At the r2SCAN+rVV10 level, CsNdS₂ (R3̄m) shows a volume of the conventional unit cell (hexagonal axes) of 370.4 Å³ and a number of atoms in the cell of 12.

According to DFT-PBEsol, Mn3Ir (P63/mmc) has a volume of the conventional unit cell of 90.26 Å³ and a number of atoms in the cell of 8.